{"formula": "Cu0.75Ag0.25GaS2", "sg": "I-42d", "case": "random alloy", "xc": "r2SCAN", "avg. NN spacing (Cu–S) [Å]": 2.31, "avg. NN spacing (Ag–S) [Å]": 2.50}
{"formula": "RuₓTi₁₋ₓO₂ (x = 0.75)", "sg": "P4₂/mnm, #136", "case": "substitutionally disordered alloy", "xc": "r2SCAN", "avg. NN spacing (Ru–O) [Å]": 1.98, "avg. NN spacing (Ti–O) [Å]": 1.96}
{"formula": "(ZnₓMg₁₋ₓ)₂PN₃ (x = 0.625)", "sg": "Cmc2₁, #36", "case": "substitutionally disordered alloy", "xc": "r2SCAN", "avg. NN spacing (Zn–N) [Å]": 2.05, "avg. NN spacing (Mg–N) [Å]": 2.07}
{"formula": "ZnSnSb1.25P0.75", "sg": "I-42d", "case": "random alloy", "xc": "r2SCAN+rVV10", "avg. NN spacing (Zn–Sb) [Å]": 2.62, "avg. NN spacing (Zn–P) [Å]": 2.41, "avg. NN spacing (Sn–Sb) [Å]": 2.79, "avg. NN spacing (Sn–P) [Å]": 2.57}
{"formula": "MgₓZn₁₋ₓTe (x = 0.5)", "sg": "P6₃mc, #186", "case": "substitutionally disordered alloy", "xc": "r2SCAN+rVV10", "avg. NN spacing (Mg–Te) [Å]": 2.77, "avg. NN spacing (Zn–Te) [Å]": 2.65}
{"formula": "IrAl0.733Y0.267", "sg": "Pm-3m", "case": "random alloy", "xc": "r2SCAN", "avg. NN spacing (Ir–Al) [Å]": 2.67, "avg. NN spacing (Ir–Y) [Å]": 2.80}